With r2SCAN+rVV10, we obtain for SnRbBr2F (P2_1/m) an energy above the convex hull of 0.0 meV atom⁻¹, an energy of cohesion of 3.45 eV per atom, a volumetric mass density of 4.52 g cm⁻³ and an energy of formation including the spin-orbit interaction of -1.809 eV per atom.

With r²SCAN, we obtain for MgCeTeO6 (P-31c) an energy above the convex hull of 15 meV atom⁻¹, an energy of cohesion of 5.18 eV per atom, a volumetric mass density of 5.68 g cm⁻³ and an energy of formation including the spin-orbit interaction of -2.401 eV per atom.